Simulation summary

r2SCAN+SOC gives KAu2AsS4 (#23) a SOC-induced valence-band spin splitting of 33 meV, a valence-band spin-splitting strength αv of 0.27 eV Å, a magnitude of the conduction-band spin splitting of 2 meV and a spin-splitting parameter α of the conduction band of 0.15 eV Å.